Simulation summary

r²SCAN with HSE06 band edges predicts that Ti₃Fe deposited on ZrO₂ (remark: a learned potential made the glass; doubtful) has a barrier height ΦBp of 4.182 eV.
r²SCAN+rVV10 predicts that BaSr2AsN [P4/mmm] has an elastic tensor component C11 of 114 GPa, an elastic tensor component C12 of 25.1 GPa, an elastic tensor component C13 of 15.1 GPa, an elastic tensor component C33 of 111 GPa, an elastic tensor component C44 of 28.1 GPa and an elastic tensor component C66 of 42.7 GPa.